Simulation summary

We ran PBE on cubic BaPtSi (space group P2$_{1}$3, #198) and found that its unit-cell volume is 301.4 Å³, its number of formula units Z is 4 and its volume per atom is 25.12 Å³. We ran PET-OMat-S (machine-learned potential) on orthorhombic Pt$_{2}$GaSb (space group Pmn2$_{1}$, #31) and found that its unit-cell volume is 147.4 Å³ and its number of atoms in the cell is 8. When Ba2CoMoO6 (space group Fm-3m) is calculated with r2SCAN+U, the unit-cell volume (40 atoms) is 532.4 Å³ and the volume per atom is 13.31 Å³. We ran PET-OMat-S+D3(BJ) (machine-learned potential) on orthorhombic Na$_{2}$MgCl$_{4}$ (space group Cmmm, #65) and found that its unit-cell volume is 329.0 Å³ and its number of formula units Z is 2. When Pt7NiGe3Si5 (space group Pm) is calculated with MACE-MPA-0 (machine-learned potential), the unit-cell volume is 247.2 Å³, the number of formula units Z is 1 and the volume per atom is 15.45 Å³. We ran vdW-DF3-opt1 on Rb2LaBiTe4 (space group P2/m) and found that its unit-cell volume (Z = 1) is 308.6 Å³. When MnIr2Sn4 (space group R-3m) is calculated with HSE12s (remark: not the ground state; doubtful: it relaxed to a cell whose proportions differ from the given one's by over 8%), the unit-cell volume (hexagonal axes) is 420.5 Å³ and the number of atoms in the cell is 21. We ran r2SCAN on rhombohedral V$_{2}$GeN (space group R$\bar{3}$m, #166) and found that its unit-cell volume (hexagonal axes, 12 atoms) is 145.6 Å³ and its volume per atom is 12.13 Å³. We ran PBE on orthorhombic InNbO$_{4}$ (space group Cmmm, #65) and found that its unit-cell volume is 153.8 Å³ and its number of formula units Z is 2. We ran HISS on cubic NiAu$_{2}$Zn (space group Fm$\bar{3}$m, #225) and found that its unit-cell volume (Z = 4) is 233.9 Å³. When Ni4GeSi (space group P-6m2) is calculated with r2SCAN, the unit-cell volume is 66.61 Å³ and the number of atoms in the cell is 6. When tetragonal RbAgCdTe$_{2}$ (space group I$\bar{4}$m2, #119) is calculated with r2SCAN+D4, the unit-cell volume is 320.8 Å³, the number of formula units Z is 2 and the volume per atom is 32.08 Å³. When orthorhombic NaLi$_{5}$TePo$_{2}$ (space group Imm2, #44) is calculated with PET-MAD-S 1.6 (machine-learned potential), the unit-cell volume (18 atoms) is 466.3 Å³. When In8GaBi2 (space group Immm) is calculated with r2SCAN+SOC, the unit-cell volume is 611.4 Å³ and the number of formula units Z is 2. We ran PBEsol on tetragonal K$_{2}$CdGeSe$_{4}$ (space group I$\bar{4}$2m, #121) and found that its unit-cell volume (16 atoms) is 427.7 Å³. We ran PBEsol on Nb5P6 (space group P63/mcm) and found that its unit-cell volume (22 atoms) is 360.9 Å³.